Simulation summary

EAM (force field) run on Ti3Pt (Pm-3n) finished: unit cell volume (8 atoms) = 137.4 Å³, volume per atom = 17.18 Å³
rVV10 run on AuPSe2 (P1) finished: unit-cell volume (Z = 1) = 98.59 Å³